Calculated properties

r²SCAN predicts that CuCoTi2 (P4/mmm, No. 123) has a Co NQCC (absolute value) of 8.14 MHz, a highest Co NQR frequency of 1.74 MHz, a zz component of the Cu electric-field-gradient tensor in its principal axis system of 0.40 ×10²¹ V/m², a quadrupole asymmetry parameter for copper of 0.00, a Cu NQCC (absolute value) of 2.11 MHz and a highest Cu NQR frequency of 1.05 MHz. r²SCAN with HSE06 band edges gives a vacant N site in antiperovskite BiCa3N (Pm-3m, No. 221) (growth conditions giving the lowest defect formation energy) (remark: further charges may be stable) a defect formation enthalpy with the Fermi energy at midgap of -0.39 eV. r²SCAN gives CoCrCaP2 (I-4m2, No. 119) a single-crystal elastic constant C11 of 182 GPa, a single-crystal elastic constant C12 of 24.7 GPa, a single-crystal elastic constant C13 of 46.9 GPa, a single-crystal elastic constant C33 of 59.7 GPa, a single-crystal elastic constant C44 of 45.3 GPa and a single-crystal elastic constant C66 of 79.7 GPa. HSE06 + spin-orbit coupling gives mobile holes (h⁺) in ScCuSrSeS2 (Cmcm, No. 63) a maximum PF/τ at 300 K with a Seebeck coefficient of at least 100 μV/K in magnitude of 6.2 ×10¹⁰ W/(m K² s).